Calculations on Ca2PCl in R-3m with r2SCAN+rVV10 yield a unit cell volume (hexagonal axes) of 300.4 Å³, a number of formula units Z of 3 and a volume per atom of 25.03 Å³.
Calculations on FrPaS3 in Pm-3m with r2SCAN+rVV10 yield a unit cell volume of 147.7 Å³, a number of formula units Z of 1 and a volume per atom of 29.53 Å³.
With SevenNet-0 (machine-learned potential), we obtain for Mn3B4 in Immm a unit cell volume of 112.5 Å³, a number of formula units Z of 2 and a volume per atom of 8.038 Å³.
Calculations on BaAg2GeAs in I4mm with r2SCAN+rVV10 yield a unit cell volume (Z = 2) of 228.0 Å³ and a volume per atom of 22.80 Å³.
With r2SCAN+rVV10, we obtain for BiMg2Se3F in P1 a unit-cell volume of 1513 Å³, a number of formula units Z of 10 and a volume per atom of 21.62 Å³.
Calculations on K2ZrO3 (potassium zirconate) in Cmc21 with r2SCAN yield a unit-cell volume (24 atoms) of 428.6 Å³ and a volume per atom of 17.86 Å³.
Calculations on Sr6CTeCl6 in P4/mmm with MS-B86bl yield a volume of the unit cell (Z = 1) of 464.8 Å³.
Calculations on K14TlY10Sc5S30 in C2/m with r2SCAN yield a unit-cell volume of 2994 Å³, a number of formula units Z of 2 and a volume per atom of 24.95 Å³.